Simulation summary

Formula	Symmetry	Theory	Result
ZrTi₂Nb₂	P2/c	r2SCAN meta-GGA	magnetic moment 0.00 μB per formula unit
VCo2Sn	Fm-3m	DFT-LDA	net magnetic moment 2.42 μB per formula unit
wolframite InTaO₄	-	r2SCAN meta-GGA	magnetic moment 0.00 μB per formula unit
CsAlSiO₄	P6₃	r²SCAN+rVV10	total magnetic moment 0.00 μB/formula unit